Computed values

crystal	symmetry	case	functional	energy relative to the R3 order [meV/atom]
HfS₆SnTi	R3̄, No. 148	R3̄ ordering, 100% unlike pairs	rev-vdW-DF2	0.130